DFT results

Within r²SCAN, orthorhombic PtSc3 [Cmcm] is found to have a states at Fermi level with spin-orbit coupling of 0.91 per eV per atom and a cohesive energy with spin-orbit coupling of 5.03 eV/atom.
Within r²SCAN, trigonal Pd9Ba3SbP2 [P-3m1] is found to have a states at Fermi level with spin-orbit coupling of 0.55 per eV per atom.
monoclinic Pt4Rh3Mn2 [C2/m] was studied in r²SCAN, where its states at Fermi level with spin-orbit coupling equals 0.97 per eV per atom and its cohesive energy with spin-orbit coupling equals 5.10 eV/atom.
monoclinic IrTi8Si2 [C2/m] was studied in r²SCAN, where its states at Fermi level with spin-orbit coupling equals 0.94 per eV per atom and its cohesive energy with spin-orbit coupling equals 5.32 eV/atom.
hexagonal Ga3Pd2IrMg3 [P-62m] was studied in r²SCAN, where its states at Fermi level with spin-orbit coupling equals 0.32 per eV per atom.
Within r²SCAN, monoclinic Sn4Fe2Sc3 [C2/m] is found to have a states at Fermi level with spin-orbit coupling of 0.45 per eV per atom.
ZrPd4Au7 [P-1] was studied in r²SCAN, where its states at Fermi level with spin-orbit coupling equals 0.37 per eV per atom.
tetragonal BiInAu2Ba [I-4m2] was studied in r2SCAN+rVV10, where its states at Fermi level with spin-orbit coupling equals 0.46 per eV per atom.
Within r²SCAN, orthorhombic CoTaSi [Pnma] is found to have a states at Fermi level with spin-orbit coupling of 0.22 per eV per atom and a cohesive energy with spin-orbit coupling of 6.27 eV/atom.
Within r2SCAN+rVV10, hexagonal Ta2Te3S [P-6m2] is found to have a states at Fermi level with spin-orbit coupling of 0.79 per eV per atom.
Within r²SCAN, tetragonal Ir2FeTi3 [P4/mmm] is found to have a states at Fermi level with spin-orbit coupling of 0.55 per eV per atom and a cohesive energy with spin-orbit coupling of 5.94 eV/atom.
La3Ir2In3 [P-62m] was studied in r²SCAN, where its states at Fermi level with spin-orbit coupling equals 0.68 per eV per atom.
Within r2SCAN+rVV10, monoclinic Bi2In4Ba3 [C2/m] is found to have a states at Fermi level with spin-orbit coupling of 0.22 per eV per atom.
Within r²SCAN, orthorhombic PtPdNb2 [Cmmm] is found to have a states at Fermi level with spin-orbit coupling of 0.68 per eV per atom.
rhombohedral CuPt3Ca2 [R-3m] was studied in r²SCAN, where its states at Fermi level with spin-orbit coupling equals 0.53 per eV per atom and its cohesive energy with spin-orbit coupling equals 4.78 eV/atom.
Within r²SCAN, tetragonal Pt3PdY2Ge4 [P-4m2] is found to have a states at Fermi level with spin-orbit coupling of 0.49 per eV per atom.